Simulation summary

Zr2Rh5GaB2 (P4/mbm); DFT (r2SCAN); electrons per atom (filled shells, Ga 4p): 2.3; band centre from the Fermi level (filled shells, Ga 4p): -3.86 eV; electrons per atom (filled shells, B 2p): 2.5; band centre from the Fermi level (filled shells, B 2p): -4.80 eV
Mg6In5Ga (C2/m, #12); DFT (r2SCAN); electrons per atom (filled shells, Ga 4p): 2.6; band centre from the Fermi level (filled shells, Ga 4p): -2.73 eV
PaHTeBr (R3m, #160); r2SCAN+rVV10; electrons per atom (filled shells, Pa 6d): 2.5; band centre from the Fermi level (filled shells, Pa 6d): -4.36 eV; electrons per atom (filled shells, Pa 5f): 1.8; band centre from the Fermi level (filled shells, Pa 5f): -1.44 eV; electrons per atom (filled shells, H 1s): 1.0; band centre from the Fermi level (filled shells, H 1s): -4.96 eV
Fe15GaGe4 (P4/mmm); DFT (r2SCAN); electrons per atom (filled shells, Ge 4s): 1.5; band centre from the Fermi level (filled shells, Ge 4s): -9.93 eV; electrons per atom (filled shells, Ge 4p): 3.3; band centre from the Fermi level (filled shells, Ge 4p): -4.59 eV
YMgZn (P6_3/mmc, #194); DFT (r2SCAN); electrons per atom (filled shells, Y 4d): 2.9; band centre from the Fermi level (filled shells, Y 4d): -1.47 eV; electrons per atom (filled shells, Zn 3d): 9.9; band centre from the Fermi level (filled shells, Zn 3d): -7.19 eV
BaAgBi2 (P4/nmm, #129); r2SCAN+rVV10; electrons per atom (filled shells, Ba 5p): 6.0; band centre from the Fermi level (filled shells, Ba 5p): -13.37 eV; electrons per atom (filled shells, Ag 4d): 9.8; band centre from the Fermi level (filled shells, Ag 4d): -4.65 eV; electrons per atom (filled shells, Bi 6s): 1.9; band centre from the Fermi level (filled shells, Bi 6s): -10.47 eV
BaSrPd4In2 (P-6m2, #187); DFT (r2SCAN); electrons per atom (filled shells, Ba 5p): 6.0; band centre from the Fermi level (filled shells, Ba 5p): -13.86 eV; electrons per atom (filled shells, Pd 4d): 9.5; band centre from the Fermi level (filled shells, Pd 4d): -2.83 eV; electrons per atom (filled shells, In 5s): 1.4; band centre from the Fermi level (filled shells, In 5s): -5.87 eV
Y2ScNi2 (C2/m, #12); DFT (r2SCAN); electrons per atom (filled shells, Y 4d): 2.2; band centre from the Fermi level (filled shells, Y 4d): -1.76 eV; electrons per atom (filled shells, Sc 3d): 1.8; band centre from the Fermi level (filled shells, Sc 3d): -1.66 eV; electrons per atom (filled shells, Ni 3d): 8.9; band centre from the Fermi level (filled shells, Ni 3d): -2.00 eV
Ba2In3PaTe6 (C2/m); r2SCAN+rVV10; electrons per atom (filled shells, Pa 5f): 1.7; band centre from the valence band top (filled shells, Pa 5f): -1.18 eV; electrons per atom (filled shells, Te 5s): 1.7; band centre from the valence band top (filled shells, Te 5s): -10.62 eV; electrons per atom (filled shells, Te 5p): 4.6; band centre from the valence band top (filled shells, Te 5p): -2.19 eV
D03 Fe3Ni; DFT (r2SCAN); electrons per atom (filled shells, Fe 3d): 6.7; band centre from the Fermi level (filled shells, Fe 3d): -2.99 eV; electrons per atom (filled shells, Ni 3d): 8.7; band centre from the Fermi level (filled shells, Ni 3d): -3.21 eV
Ba6PtAgAu2 (R3); DFT (r2SCAN); electrons per atom (filled shells, Au 5d): 9.9; band centre from the Fermi level (filled shells, Au 5d): -4.74 eV
AuSnTe4 (P2/m, #10); r2SCAN+rVV10; electrons per atom (filled shells, Au 5d): 9.6; band centre from the Fermi level (filled shells, Au 5d): -4.89 eV; electrons per atom (filled shells, Sn 5s): 1.6; band centre from the Fermi level (filled shells, Sn 5s): -7.05 eV; electrons per atom (filled shells, Sn 5p): 2.2; electrons per atom (filled shells, Te 5s): 1.9
Ti5NbPt6 (Cmmm); DFT (r2SCAN); electrons per atom (filled shells, Ti 3d): 2.9; band centre from the Fermi level (filled shells, Ti 3d): -2.09 eV; electrons per atom (filled shells, Nb 4d): 4.4; band centre from the Fermi level (filled shells, Nb 4d): -2.47 eV; electrons per atom (filled shells, Pt 5d): 8.9; band centre from the Fermi level (filled shells, Pt 5d): -4.20 eV
HfTiBiP (P-3m1, #164); DFT (r2SCAN); electrons per atom (filled shells, Bi 6p): 3.6; band centre from the Fermi level (filled shells, Bi 6p): -2.92 eV; electrons per atom (filled shells, P 3p): 3.8; band centre from the Fermi level (filled shells, P 3p): -4.28 eV
PdCuAuZn (F-43m); DFT (r2SCAN); electrons per atom (filled shells, Zn 3d): 10; band centre from the Fermi level (filled shells, Zn 3d): -7.61 eV
Sc4Ag3Ga (P4/mmm, #123); DFT (r2SCAN); electrons per atom (filled shells, Ga 4p): 2.6; band centre from the Fermi level (filled shells, Ga 4p): -2.45 eV
TmCu4Ag (F-43m, #216); DFT (r2SCAN); electrons per atom (filled shells, Tm 5d): 2.6; band centre from the Fermi level (filled shells, Tm 5d): -2.78 eV; electrons per atom (filled shells, Cu 3d): 9.7; band centre from the Fermi level (filled shells, Cu 3d): -3.15 eV; electrons per atom (filled shells, Ag 4d): 9.8; band centre from the Fermi level (filled shells, Ag 4d): -5.17 eV
C11H15AgCl2N2O6S (P2_1, #4); r2SCAN+rVV10; electrons per atom (filled shells, Cl 3p): 5.0; band centre from the valence band top (filled shells, Cl 3p): -4.08 eV
Cs3SrAs2O6 (P-3m1); DFT (r2SCAN); electrons per atom (filled shells, Cs 5p): 5.9; band centre from the Fermi level (filled shells, Cs 5p): -7.80 eV; electrons per atom (filled shells, As 4s): 1.0; band centre from the Fermi level (filled shells, As 4s): -7.70 eV; electrons per atom (filled shells, As 4p): 1.8; band centre from the Fermi level (filled shells, As 4p): -4.05 eV
Rb2YAcSe4 (P2/m, #10); r2SCAN+rVV10; electrons per atom (filled shells, Rb 4p): 6.0; band centre from the valence band top (filled shells, Rb 4p): -10.25 eV; electrons per atom (filled shells, Y 4d): 1.7; electrons per atom (filled shells, Ac 6d): 1.8; electrons per atom (filled shells, Ac 5f): 0.5; band centre from the valence band top (filled shells, Ac 5f): -2.12 eV
KV2(P2O7)2 (P-1, #2); r2SCAN+U; electrons per atom (filled shells, O 2p): 5.0; band centre from the Fermi level (filled shells, O 2p): -4.70 eV
C5H14Cl4N3Sb (P-1); r2SCAN+rVV10; electrons per atom (filled shells, Sb 5p): 1.6; band centre from the valence band top (filled shells, Sb 5p): -3.51 eV; electrons per atom (filled shells, C 2p): 2.9; band centre from the valence band top (filled shells, C 2p): -5.17 eV; electrons per atom (filled shells, Cl 3p): 5.5; band centre from the valence band top (filled shells, Cl 3p): -1.98 eV
CoNi3Ge4 (Pm, #6); DFT (r2SCAN); electrons per atom (filled shells, Co 3d): 8.0; band centre from the Fermi level (filled shells, Co 3d): -1.83 eV; electrons per atom (filled shells, Ni 3d): 8.9; band centre from the Fermi level (filled shells, Ni 3d): -2.46 eV; electrons per atom (filled shells, Ge 4s): 1.5; band centre from the Fermi level (filled shells, Ge 4s): -9.10 eV
EuGdAuTe3 (P2_1/m, #11); r2SCAN+rVV10; electrons per atom (filled shells, Au 5d): 9.7; band centre from the Fermi level (filled shells, Au 5d): -4.79 eV; electrons per atom (filled shells, Te 5s): 1.7; band centre from the Fermi level (filled shells, Te 5s): -11.69 eV; electrons per atom (filled shells, Te 5p): 4.5; band centre from the Fermi level (filled shells, Te 5p): -3.13 eV
RbNiPdF6 (C2); r2SCAN+U; electrons per atom (filled shells, Rb 4p): 6.0; band centre from the valence band top (filled shells, Rb 4p): -8.54 eV; electrons per atom (filled shells, Ni 3d): 8.1; band centre from the valence band top (filled shells, Ni 3d): -2.61 eV; electrons per atom (filled shells, Pd 4d): 7.9; band centre from the valence band top (filled shells, Pd 4d): -3.05 eV
Rb2Sc2PaSe6 (C2/m); r2SCAN+rVV10; electrons per atom (filled shells, Se 4p): 4.7; band centre from the valence band top (filled shells, Se 4p): -3.24 eV
Cd7(HPO4)2(PO4)2(SeO3)2 (P2_1/c, #14); DFT (r2SCAN); electrons per atom (filled shells, Cd 4d): 9.9; band centre from the valence band top (filled shells, Cd 4d): -6.28 eV; electrons per atom (filled shells, H 1s): 0.4; band centre from the valence band top (filled shells, H 1s): -7.81 eV; electrons per atom (filled shells, P 3p): 1.1; band centre from the valence band top (filled shells, P 3p): -5.08 eV
Rh4Cu15Au (P4/mmm, #123); DFT (r2SCAN); electrons per atom (filled shells, Rh 4d): 8.6; band centre from the Fermi level (filled shells, Rh 4d): -2.18 eV; electrons per atom (filled shells, Cu 3d): 9.8; band centre from the Fermi level (filled shells, Cu 3d): -2.62 eV; electrons per atom (filled shells, Au 5d): 9.7; band centre from the Fermi level (filled shells, Au 5d): -5.15 eV
Hf6In2N (Fm-3m); DFT (r2SCAN); electrons per atom (filled shells, N 2p): 4.1; band centre from the Fermi level (filled shells, N 2p): -5.03 eV
BaRhAs2 (Cmcm, #63); DFT (r2SCAN); electrons per atom (filled shells, As 4p): 3.8; band centre from the Fermi level (filled shells, As 4p): -3.11 eV
BaCu4Sb2 (R-3m); DFT (r2SCAN); electrons per atom (filled shells, Sb 5p): 4.4; band centre from the Fermi level (filled shells, Sb 5p): -3.41 eV
Sr3La2Pt4Zn2 (P-3m1, #164); r2SCAN+rVV10; electrons per atom (filled shells, Zn 3d): 10; band centre from the Fermi level (filled shells, Zn 3d): -7.44 eV